Q: What does r2SCAN give for ordered Mg0.5Zn0.5Y (space group Fm-3m)?
A: The V/N is 24.9 Å^3/atom.